Simulation summary

crystal, symmetry, method, result
Ni2SiO4, Fd-3m, PBE, unit cell volume (Z = 8) 535.9 Å³; volume per atom 9.570 Å³
alpha-ditin pyrophosphate, -, PBE, unit cell volume (Z = 2) 360.2 Å³; volume per atom 16.37 Å³
BaCdSbH, Pmn21, r2SCAN, unit cell volume 208.6 Å³; number of formula units Z 2; volume per atom 26.08 Å³
Al4In2N3P3, "P3m1, trigonal", MACE-MPA-0 (machine-learned potential), cell volume 207.4 Å³; number of formula units Z 1
CaTlI3, "Cmcm, orthorhombic", r2SCAN+rVV10, unit cell volume 972.2 Å³; number of formula units Z 4; volume per atom 48.61 Å³
Al3Tc3Hf2Sc4, "P4/mmm, tetragonal", r2SCAN, unit cell volume (12 atoms) 218.2 Å³; volume per atom 18.18 Å³
HgBa2P2, "I4/mmm, tetragonal", LAK, cell volume V 367.6 Å³; number of atoms in the cell 10
GaIn3N4, "P3m1, trigonal", GFN1-xTB (tight binding), conventional cell volume 129.1 Å³; number of formula units Z 1
SrOI2, R3m, r2SCAN, unit-cell volume (hexagonal axes) 389.0 Å³; number of formula units Z 3
Ti2N2O, "Cmc2_1, orthorhombic", SevenNet-0 (machine-learned potential), volume of the conventional unit cell 329.7 Å³; number of formula units Z 4
MgCu2-type Pt2Ba, -, PET-MAD-S 1.6 (machine-learned potential), unit-cell volume 510.6 Å³; number of atoms in the cell 24
Bi3SbTe6, R3m, HSE06, conventional cell volume (hexagonal axes) 1074 Å³; number of atoms in the cell 30